Simulation summary

At the PET-MAD-S 1.6 (machine-learned potential) level, zinc-blende InBi shows a Tr(κ_L)/3 at 300 K of 14.08 W/m·K and an average κ_L at 300 K (isotopically pure) of 14.09 W/m·K. In experiments on InBi (P4/nmm), the thermal conductivity is 0.011 W/(cm K), or 1.1 W/(m K).

At the PET-OMAD-S+D3(BJ) (machine-learned potential) level, Al3PAs2 (space group P63mc) (-3% uniaxial strain along [1-100]) shows a Tr(κ_L)/3 at 300 K of 33.52 W/m·K, a phonon thermal conductivity perpendicular to the c-axis at 300 K of 36.54 W/m·K, a lattice thermal conductivity in the c direction at 300 K of 27.49 W/m·K and an average κ_L at 300 K (isotopically pure) of 33.52 W/m·K.

At the PET-MAD-S 1.6 (machine-learned potential) level, 8H-SiC (space group P63mc) ([0001] axis strained uniaxially by +3%) shows a Tr(κ_L)/3 at 300 K of 283.4 W/m·K, a phonon thermal conductivity perpendicular to the c-axis at 300 K of 312.2 W/m·K, a lattice thermal conductivity in the c direction at 300 K of 226.0 W/m·K and an average κ_L at 300 K (isotopically pure) of 311.5 W/m·K. Experimentally, unstrained SiC (4H, P63mc) has a thermal conductivity of 345 W/(m K) (single crystal, along c, 300 K, semi-insulating). Experimentally, unstrained SiC (6H, P63mc) has a thermal conductivity of 4.9 W/(cm K) (in the basal plane, 298 K). Experimentally, unstrained SiC (phase not stated) has a thermal conductivity of 5 W/(cm K) (approximate value).